DFT results

Task: estimate the DFT (PBEsol) result for In3NP2 in P3m1, #156.
Answer: conventional cell volume (6 atoms) 131.4 Å³

Task: estimate the MACE-MPA-0 (machine-learned potential) result for LiGdSe2 (lithium gadolinium selenide) in R-3m, #166.
Answer: conventional cell volume (hexagonal axes, 12 atoms) 285.8 Å³

Q: What does DFT (PBEsol) give for K2CdSbH in P21/m, #11?
A: The conventional cell volume (10 atoms) is 281.1 Å³ and the volume per atom is 28.11 Å³.

Q: What does PET-OMAD-S (machine-learned potential) give for WRh3 intermetallic in Pm-3m, #221?
A: The conventional cell volume (Z = 1) is 55.50 Å³ and the volume per atom is 13.88 Å³.

Q: What does r²SCAN+D3(BJ)-ATM give for Ti2Ru intermetallic in Cmcm, #63?
A: The conventional cell volume (Z = 4) is 180.7 Å³ and the volume per atom is 15.06 Å³.

Q: What does rev-vdW-DF2 give for Ni2SiO4 in Fd-3m, #227?
A: The conventional cell volume is 527.5 Å³ and the number of atoms in the cell is 56.

Task: estimate the DFT (r2SCAN) result for CaFe4Al8 intermetallic in I4/mmm, #139.
Answer: conventional cell volume (26 atoms) 385.3 Å³

Task: estimate the PBEsol+D3(BJ) result for MgSiN2 in P-6m2, #187.
Answer: conventional cell volume 50.18 Å³, number of atoms in the cell 4 and volume per atom 12.54 Å³

Task: estimate the PET-MAD-S 1.6 (machine-learned potential) result for LaSbTe in P4/nmm, #129.
Answer: conventional cell volume 189.9 Å³ and number of atoms in the cell 6

Q: What does TM give for NaScO2 (sodium scandium oxide) in P63/mmc, #194?
A: The conventional cell volume is 94.85 Å³ and the number of atoms in the cell is 8.

Q: What does optPBE-vdW give for MoCr4Zn intermetallic in F-43m, #216?
A: The conventional cell volume is 309.2 Å³ and the number of formula units Z is 4.

Task: estimate the DFT (LDA) result for LaPtSb (lanthanum platinum antimonide) in P63mc, #186.
Answer: conventional cell volume 144.2 Å³ and number of formula units Z 2

Task: estimate the DFT (LDA) result for KScTi2O6 (potassium scandium titanium oxide) in Fm-3m, #225.
Answer: conventional cell volume (40 atoms) 438.6 Å³

Q: What does DFT (r2SCAN) give for Y3Cu3PdGa4 in Imm2?
A: The conventional cell volume is 398.2 Å³ and the number of formula units Z is 2.

Q: What does DFT (r2SCAN) give for LiYS2 (lithium yttrium sulfide) in P-3m1, #164?
A: The conventional cell volume (Z = 1) is 82.70 Å³.

Task: estimate the PET-OMat-S (machine-learned potential) result for MoCo2 in Immm.
Answer: conventional cell volume (Z = 2) 72.75 Å³